Calculated properties

Q: What does rVV10 give for In₃Te₄ (R3̄m)?
A: The conventional cell volume (hexagonal axes) is 681.1 Å³, the number of atoms in the cell is 21 and the volume per atom is 32.43 Å³.

Q: What does r²SCAN give for In₂O (P2₁/m)?
A: The conventional cell volume (6 atoms) is 122.8 Å³.

Task: estimate the TM result for HgSe₂Zn (P4̄m2).
Answer: conventional cell volume 205.1 Å³, number of atoms in the cell 8 and volume per atom 25.64 Å³

Q: What does r²SCAN give for AlCo₃ (R3̄m)?
A: The conventional cell volume (hexagonal axes) is 407.4 Å³ and the number of atoms in the cell is 36.

Task: estimate the r²SCAN+D4 result for Br₄Hg₇ (C2/m).
Answer: conventional cell volume 748.4 Å³ and number of atoms in the cell 22

Q: What does GGA-PBE give for AlGaPSb (R3m)?
A: The conventional cell volume (hexagonal axes) is 302.5 Å³ and the number of atoms in the cell is 12.

Q: What does r²SCAN+rVV10 give for AuCl₃ (P2₁/c)?
A: The conventional cell volume (16 atoms) is 410.1 Å³.

Q: What does r²SCAN give for Cu₂GePbS₄ (I4̄)?
A: The conventional cell volume is 348.0 Å³ and the number of formula units Z is 2.

Task: estimate the PET-OMat-S (machine-learned potential) result for Ni3Fe (I4/mmm).
Answer: conventional cell volume (Z = 2) 87.85 Å³

Task: estimate the GGA-PBEsol result for Ni₅PdTe₈ (F4̄3m).
Answer: conventional cell volume 1211 Å³ and number of formula units Z 4

Task: estimate the vdW-DF2 result for half-Heusler HfPtSn.
Answer: conventional cell volume (Z = 4) 279.8 Å³

Q: What does r²SCAN give for HgS₂Sn (R3m)?
A: The conventional cell volume (hexagonal axes, 12 atoms) is 318.8 Å³ and the volume per atom is 26.57 Å³.

Task: estimate the r²SCAN+rVV10 result for B₈Cl₂Nb₅ (Immm).
Answer: conventional cell volume (30 atoms) 352.5 Å³

Q: What does MACE-MPA-0 (machine-learned potential) give for Fe4CoPt2Ni (P4mm)?
A: The conventional cell volume (8 atoms) is 103.4 Å³.

Q: What does SevenNet-l3i5 (machine-learned potential) give for Mg₂NiSc₂ (Fmmm)?
A: The conventional cell volume (Z = 4) is 403.8 Å³ and the volume per atom is 20.19 Å³.

Q: What does DFT-LDA give for Al₃InO₈Zn₂ (R3̄m)?
A: The conventional cell volume (hexagonal axes) is 420.9 Å³ and the number of atoms in the cell is 42.

Q: What does HSE give for Ga₂Se₃ (I4₁md)?
A: The conventional cell volume is 567.0 Å³, the number of formula units Z is 4 and the volume per atom is 28.35 Å³.

Task: estimate the r²SCAN result for Au₂NbZn₃ (P4/mmm).
Answer: conventional cell volume 94.44 Å³ and number of atoms in the cell 6

Q: What does MACE-MPA-0 (machine-learned potential) give for CoInPdSc (F4̄3m)?
A: The conventional cell volume is 261.6 Å³ and the number of atoms in the cell is 16.

Q: What does r²SCAN+U give for O₁₃Ti₂W₃ (C222₁)?
A: The conventional cell volume is 959.0 Å³, the number of formula units Z is 4 and the volume per atom is 13.32 Å³.

Task: estimate the PBEsol+D3(BJ) result for B₂N₄PSb₃ (I4̄m2).
Answer: conventional cell volume 258.3 Å³ and number of atoms in the cell 20

Task: estimate the r²SCAN result for Rh₄W (I4/mmm).
Answer: conventional cell volume (Z = 2) 141.7 Å³ and volume per atom 14.17 Å³

Task: estimate the GGA-PBEsol result for FeCoNi2 (Pmmm).
Answer: conventional cell volume (4 atoms) 42.35 Å³

Q: What does r²SCAN+rVV10 give for Be4SnS4 (I4/m)?
A: The conventional cell volume is 284.8 Å³, the number of formula units Z is 2 and the volume per atom is 15.82 Å³.